Calculated properties

[r²SCAN] LaPtO3 (Pbcm), at T = 600 K: κ_ph = 2.5 W/m·K, κ_L (isotopically pure) = 2.5 W/m·K, lattice contribution to the thermal conductivity with 100 nm grains = 2.0 W/m·K, thermal diffusivity of the lattice = 0.95 mm²/s, heat capacity at constant volume (C_v) = 2.61 MJ/(m³ K), heat-capacity-weighted anharmonic linewidth (% of frequency) = 5.1
[r²SCAN] IrGe4 (P3121), at T = 600 K (remark: metallic, and in good metals electrons carry most of the heat; the lattice part leaves out scattering by electrons, so may be too high): κ_ph = 2.3 W/m·K, κ_L (isotopically pure) = 2.3 W/m·K, lattice contribution to the thermal conductivity with 100 nm grains = 1.6 W/m·K, thermal diffusivity of the lattice = 0.98 mm²/s, heat capacity at constant volume (C_v) = 2.33 MJ/(m³ K), heat-capacity-weighted anharmonic linewidth (% of frequency) = 2.9
[r²SCAN] Cu2CdSiSe3S (Cm), at T = 300 K: κ_ph = 3.2 W/m·K, κ_L (isotopically pure) = 3.2 W/m·K, lattice contribution to the thermal conductivity with 100 nm grains = 1.5 W/m·K, thermal diffusivity of the lattice = 1.8 mm²/s, heat capacity at constant volume (C_v) = 1.78 MJ/(m³ K), heat-capacity-weighted anharmonic linewidth (% of frequency) = 3.4
[r2SCAN+rVV10] Sr6P3N (R-3), at T = 600 K: phonon thermal conductivity along the a axis = 1.3 W/m·K, b-axis lattice thermal conductivity = 1.3 W/m·K, κ_L,c = 1.3 W/m·K